DFT results

At the r²SCAN+rVV10 level, C6H4Br2 in P21/c shows a bulk modulus divided by modulus of rigidity of 2.11, a longitudinal wave speed c_L of 2.71 km/s, a S-wave velocity V_S of 1.46 km/s, an average sound speed v_avg of 1.63 km/s, a Debye temp. of 205 K and a minimum lattice thermal conductivity of 0.56 W/mK.